Computed values

compound & symmetry & system & method & remark & result \\
\hline
BaCaMgAs2 & Cmc21 & - & DFT-r2SCAN & signs depend on the cell's orientation & frequency-doubling coefficient d$_{33}$ -32.7 pm/V; frequency-doubling coefficient d$_{31}$ -7.97 pm/V; frequency-doubling coefficient d$_{32}$ 2.71 pm/V \\
tetragonal LaMg$_2$Ge$_2$ & I4/mmm, #139 & - & DFT-r2SCAN & - & average Bader charge of La 1.43 e; average Bader charge of Mg 1.49 e; average Bader charge of Ge -2.21 e \\
orthorhombic BaZr$_2$N$_3$ & Immm, #71 & - & DFT-r2SCAN & - & 400–700 nm absorption cross section per volume of a sphere in water in the small-particle limit 10 μm²/μm³; 700–1350 nm absorption cross section per volume of a sphere in water in the small-particle limit 12 μm²/μm³ \\
rhombohedral Cu$_2$Au$_2$Sn & R$\bar{3}$m, #166 & - & vdW-DF-cx & - & formation energy from the elements 0.0 eV per atom \\
silicon calcium aluminum oxynitride glass (Ca/(Si+Ca+Al) = 0.24, Al/(Si+Ca+Al) = 0.06, N/(N+O) = 0.68) & - & - & r²SCAN+rVV10 & a learned potential made the glass & high-frequency dielectric constant ε$_∞$ 3.53; zero-frequency dielectric constant 9.12 \\
tetragonal Co$_3$Ir$_3$Ni$_2$Si$_4$ & I$\bar{4}$2m, #121 & - & DFT-HSE06 & - & mean atomic volume 13 Å3/atom \\
tetragonal NbNi$_2$Al$_3$ & P4/mmm, #123 & - & DFT-r2SCAN & - & lattice constant a 2.870 Å; cell parameter along the c axis 9.694 Å; D$_{calc}$ 6.058 g cm⁻³; average nearest-neighbour interatomic distance 2.533 Å; minimum nearest-neighbour distance 2.463 Å \\
delta-GeS$_2$(112) surface & I4$_1$/acd, #142 & 0.5 S (out of 5 S) termination above Ge, 4.5 S (out of 5 S) and 3 S, from the bulk band edges & r²SCAN+rVV10 & - & conduction band minimum below the vacuum level 4.5 eV \\
rhombohedral Sc$_8$C$_3$NS$_3$ & R$\bar{3}$m, #166 & - & DFT-r2SCAN & - & ω$_p$ 2.58 eV; r.m.s. Fermi speed 4.22 ×10⁵ m/s; ρ$_0$ × λ 32.7 ×10⁻¹⁶ Ω m²; lowest plasma frequency ω$_p$ 2.25 eV; largest intraband plasma frequency 2.73 eV; ρλ product along the best axis 29.9 ×10⁻¹⁶ Ω m² \\
In2AlP3 & Imm2 & - & DFT-HSE06 & - & electron complexity factor (HSE06) 1.1; smallest principal electron effective mass (HSE06) 0.18 m₀; maximum eigenvalue of the electron effective mass tensor at the HSE06 level 0.28 m₀; minimum same-k energy spacing from the lowest conduction band to the next near the conduction band minimum in HSE06 0.51 eV; assured HSE06 conduction-band complexity factor 0.9; assured electron DOS mass m$_{de}$ calculated with the HSE06 hybrid functional 0.14 m₀ \\
RbCoVCl6 & C2 & - & r²SCAN+U+rVV10 & - & net magnetization 0.1 μ_B/atom \\
chalcopyrite MgGeAs$_2$ & - & - & GW (G₀W₀@HSE06) & - & calculated band gap 1.9 eV \\